Task: estimate the r²SCAN result for a (001)-oriented Ta2NbRu3 surface [Pmma, No. 51].
Answer: work function 4.44 eV